DFT results

Compound & Space group & Case & Functional & Result \\
\hline
Si0.5Ge0.5 & Fd-3m & random alloy & HSE06 hybrid DFT & band gap from the valence band maximum to the conduction band edge at L 1.44 eV \\
Ga$_{0.625}$In$_{0.375}$Se & R3m & random alloy & HSE06 hybrid DFT & E$_g$ to the CB edge at the BZ-boundary k-point (0.5, 0, 0.5) 1.87 eV; E$_g$ to the CB edge at the BZ-boundary k-point (0, 0.5, 1) 1.91 eV \\
Cu$_2$MgSiSe$_{3.583}$S$_{0.417}$ & Pmn2$_1$ & random alloy & HSE06 hybrid DFT & energy gap E$_g$ from the VBM to the CB valley at k ≈ (0, 0, 0.39) 2.55 eV \\
As$_2$S$_{0.75}$Se$_{2.25}$ & P2$_1$/c & random alloy & HSE06 hybrid DFT & energy gap to the conduction band edge at the Γ point 2.18 eV; energy gap E$_g$ from the VBM to the CB valley at k ≈ (0.23, 0.31, −0.28) 2.19 eV \\
B$_{0.077}$Al$_{0.923}$P & F$\bar{4}$3m & random alloy & HSE06 hybrid DFT & energy gap E$_g$ from the VBM to the CB valley at k ≈ (0.83, 0, 0) 2.35 eV \\
ZrSe1.848O0.152 & P-3m1 & random alloy & HSE06 hybrid DFT & band gap from the valence band maximum to the conduction band edge at M 1.33 eV \\
GaS$_{0.896}$Se$_{0.104}$ & P6$_3$/mmc & random alloy & HSE06 hybrid DFT & energy separation between the VBM and the lowest conduction band at the K point 2.48 eV \\